Simulation summary

r2SCAN+rVV10 run on SnGe3Te4 (Pmn21), (100) surface, ending in SnGeTe2 over Ge2Te2, from the bulk band edges finished: surface ionization energy = 4.27 eV
DFT (r2SCAN) run on half-Heusler TiPtGe (F-43m), (111) surface, ending in Ti over Pt, from the bulk band edges finished: surface ionization energy = 3.86 eV